First-principles data

compound; space group; system; method; remark; result
C6HOF5; #14; -; r2SCAN+rVV10; -; "energy above the ground-state hull 333 meV atom⁻¹; energy of cohesion 5.17 eV atom⁻¹; ρ_calc 2.18 g/cc"
InCuKCl6; #5; -; r2SCAN+rVV10; -; E_f -1.42 eV atom⁻¹
NiPt4Fe5; #47; -; PBEsol+DMFT; -; "max. long-lived d moment (PM state) 2.495 μ_B; maximum instantaneous local moment of a d shell 2.756 μ_B"
Sr2SH2; #139; constrained to the Ba2SH2 lattice; N12; -; wavenumber of the lowest-lying optical phonon at the Brillouin zone centre (negative if imaginary) 24.18 cm^-1
Ir3NbTa2; #74; -; DFT-r2SCAN; -; N(EF) 0.67 per eV per atom
Ta4SiC2As; P-6m2; -; DFT-r2SCAN; -; ρλ product along the least favorable axis 20.5 ×10⁻¹⁶ Ω m²
Sc6CN2; #12; -; DFT-r2SCAN; -; N(EF) 0.54 per eV per atom
Mg2Mo3O8; P63mc; -; r2SCAN and r2SCAN+U; signs depend on the cell's orientation; "ionic part of the EO coefficient r33 1.04 pm/V; ionic part of the EO coefficient r51 -1.54 pm/V; ionic part of the EO coefficient r13 -2.14 pm/V"